Ba2CaF6 (Immm); PET-MAD-S 1.6 (machine-learned potential); lowest optical phonon at the zone centre (negative if imaginary) 86.90 cm⁻¹